Calculated properties

[r2SCAN] Co₃FeIn₄Ti₈ [#1], under 4 GPa: first-shell In bond distance (max.) = 3.107 angstrom, ΔV/V = -3.250 %